crystal & space group & method & remark & result \\
\hline
LuNiGa & P-62m & r2SCAN & - & volume of the unit cell (9 atoms) 150.0 Å³ \\
PtGaAl2 & Cmcm & r2SCAN+rVV10 & - & cell volume 261.7 Å³; number of atoms in the cell 16 \\
Ta2NbWCo8 & P-4m2 & SevenNet-0 (machine-learned potential) & - & unit cell volume (12 atoms) 151.2 Å³ \\
Na4RuH6 & P4/mnc & r2SCAN & - & conventional cell volume (Z = 2) 291.9 Å³ \\
Y2Mg4C3Se & P21/m & r2SCAN & - & unit-cell volume 1536 Å³; number of atoms in the cell 80 \\
GaAl7P2As6 & Pm & PET-MAD-S 1.6+D3(BJ) (machine-learned potential) & - & volume of the unit cell 351.2 Å³; number of formula units Z 1; volume per atom 21.95 Å³ \\
MgPt3 & Fmmm & PBEsol & - & cell volume V 242.3 Å³; number of atoms in the cell 16; volume per atom 15.14 Å³ \\
FrAlHBr3 & Pnma & HSE06+D3 & - & volume of the conventional unit cell 796.1 Å³; number of atoms in the cell 24; volume per atom 33.17 Å³ \\
TlAlW2O8 & P-3m1 & r2SCAN & - & unit cell volume (12 atoms) 199.1 Å³; volume per atom 16.59 Å³ \\
W2TiVO8 & Pmmm & PET-OMat-S (machine-learned potential) & doubtful: it relaxed to a cell whose proportions differ from the given one's by over 8% & cell volume V 138.1 Å³; number of formula units Z 1; volume per atom 11.51 Å³ \\
Ni2CuSi4 & R-3m & r2SCAN & - & unit cell volume (hexagonal axes, 21 atoms) 274.1 Å³ \\
Y2Fe3Ru & R-3m & PBEsol & - & volume of the unit cell (hexagonal axes) 283.7 Å³; number of formula units Z 3 \\
LuFe2SiC & Cmcm & r2SCAN & - & conventional cell volume (Z = 4) 259.8 Å³ \\
Cd3BeTe4 & I-42m & HSE06+D3 & - & unit cell volume 477.9 Å³; number of atoms in the cell 16 \\
Cu2InGa4 & C2/m & PBEsol & - & volume of the conventional unit cell 238.3 Å³; number of atoms in the cell 14 \\
BaLa2Pt & R-3m & r2SCAN+SOC & - & unit cell volume (hexagonal axes) 504.7 Å³; number of formula units Z 3 \\
CsSr2PaS5 & Immm & r2SCAN+rVV10 & - & conventional cell volume (18 atoms) 549.2 Å³; volume per atom 30.51 Å³ \\
Rh8Co & I4/mmm & MACE-MPA-0 (machine-learned potential) & not the ground state & unit cell volume (18 atoms) 250.6 Å³ \\
TiPt6Ge6 & P6/mmm & PBEsol & - & unit-cell volume 213.0 Å³; number of formula units Z 1; volume per atom 16.38 Å³ \\
BaAg2SbSi & I4mm & r2SCAN & - & unit cell volume 244.9 Å³; number of atoms in the cell 10 \\
Cd2Zn3S3Te2 & R3m & Stillinger-Weber (force field) & - & volume of the conventional unit cell (hexagonal axes, 30 atoms) 749.5 Å³; volume per atom 24.98 Å³ \\
W2VSe4Te2 & P3m1 & r2SCAN+D3(BJ) & - & conventional cell volume 204.0 Å³; number of atoms in the cell 9 \\
TlInSeS & R3m & HSE06+D3 & - & unit cell volume (hexagonal axes, Z = 3) 292.4 Å³ \\
SrIr2InSn & P4/nmm & r2SCAN & - & unit-cell volume (10 atoms) 221.9 Å³; volume per atom 22.19 Å³ \\